We ran HSE06 on CeAgP4O12 (#14) and found that its computed E_g^dir is 4.31 eV.

We ran r2SCAN+U on RhMoO4 (#109) and found that its computed E_g^dir is 0.66 eV.